Simulation summary

Crystal  Symmetry  Functional  Result
K2Na2Eu4Ta2O13  C2/c  DFT-r2SCAN  average atomic basin volume of potassium from Bader analysis 19.2 Å³; average atomic basin volume of sodium from Bader analysis 8.0 Å³; average atomic basin volume of europium from Bader analysis 15.5 Å³; average atomic basin volume of tantalum from Bader analysis 10.4 Å³; average atomic basin volume of oxygen from Bader analysis 15.8 Å³
SrMg2Bi2  P-3m1  r²SCAN+rVV10  average atomic basin volume of strontium from Bader analysis 21.4 Å³; average atomic basin volume of magnesium from Bader analysis 8.3 Å³; average atomic basin volume of bismuth from Bader analysis 60.1 Å³
Pd8Bi4S  Pmm2  DFT-r2SCAN  average atomic basin volume of palladium from Bader analysis 17.9 Å³; average atomic basin volume of bismuth from Bader analysis 21.7 Å³; average atomic basin volume of sulfur from Bader analysis 16.8 Å³
BaCa2LaRu  P4/mmm  DFT-r2SCAN  average atomic basin volume of barium from Bader analysis 44.0 Å³; average atomic basin volume of calcium from Bader analysis 22.7 Å³; average atomic basin volume of lanthanum from Bader analysis 36.5 Å³; average atomic basin volume of ruthenium from Bader analysis 58.2 Å³